[HSE06+SOC] In0.1875Al0.5625Ga0.25P/AlAs0.5625P0.4375 on AlAs0.4375P0.5625(001): hole barrier from the first layer into the second = -0.071 eV, calculated first layer's gap = 2.163 eV, calculated second layer's gap = 2.003 eV